## AgCdInS3 (No. 33)
DFT-r2SCAN results
volume of the conventional unit cell: 1195 Å³
number of atoms in the cell: 48
volume per atom: 24.90 Å³

## PbZn3TeSeS2 (No. 6)
MACE-MPA-0 (machine-learned potential) results
volume of the conventional unit cell (8 atoms): 210.3 Å³

## Th3Sn2 (No. 127)
DFT-PBE results
volume of the conventional unit cell: 305.7 Å³
number of atoms in the cell: 10

## Pd8B (No. 164)
DFT-r2SCAN results
volume of the conventional unit cell (Z = 1): 128.5 Å³